{"formula": "BaLaC", "sg": "P4/nmm", "xc": "MACE-MPA-0 (machine-learned potential)", "volume of the conventional unit cell [Å³]": 191.9, "number of formula units Z": 2}